* Mg2RhAg (space group P4/mmm): r²SCAN K_0 91 GPa
* AgPt₇ (space group Fm-3m): HSE06 E_f -0.03 eV atom⁻¹
* Ba₇PdB₆O₁₈ (space group R-3): r²SCAN strongest IR peak position 1115 cm-1, intensity of the strongest IR band 7917 km/mol, total IR intensity 25509 km/mol, wavenumber of the highest-lying longitudinal polar phonon 1334 cm-1
* calcium cyanate (CaC₂O₂N₂) (space group R3c): r²SCAN hole effective mass in the ab plane 25 m₀, m*_h,∥c 1.3 m₀